PBEsol run on Co₃NiV₂Si₆ (space group Fmm2) finished: longitudinal wave speed c_L in a polycrystal = 7.544 km s⁻¹, v_t (polycrystal) = 3.988 km s⁻¹, Debye temperature (elastic) = 566.8 K
MACE-MPA-0 (machine-learned potential) run on Hf₃TaO (space group Pm3̄m) finished: longitudinal wave speed c_L in a polycrystal = 4.427 km s⁻¹, v_t (polycrystal) = 2.012 km s⁻¹, Debye temperature (elastic) = 262.0 K